DFT results

optB88-vdW predicts that La3Ni3Au3Sn5Sb (P1) (close pair) (remark: doubtful: it includes the strain energy of another functional's geometry) has an interaction energy of the pair (negative for attraction) of -0.011 eV.